Calculated properties

## BaGa2O4 (Ama2)
r2SCAN results
pressure derivative of the highest mode frequency: 6.0 cm-1/GPa
Grüneisen parameter of the highest-frequency mode: 0.60
lowest mode Grüneisen constant from 50 cm-1 upwards: -0.25
volumetric elastic modulus: 81 GPa

## Pt3Ga7 (Im-3m)
r2SCAN results
pressure derivative of the highest mode frequency: 3.9 cm-1/GPa
Grüneisen parameter of the highest-frequency mode: 2.11
lowest mode Grüneisen constant from 50 cm-1 upwards: -0.6
volumetric elastic modulus: 128 GPa